CrIr2Ru (P4/mmm) was studied in MACE-MPA-0 (machine-learned potential), where its shear modulus (Hill average) equals 218.5 GPa, its Young's modulus (Hill average) equals 533.3 GPa, its elastic constant C11 equals 549.4 GPa, its elastic constant C12 equals 204.9 GPa, its elastic constant C13 equals 198.3 GPa and its elastic constant C33 equals 562.3 GPa.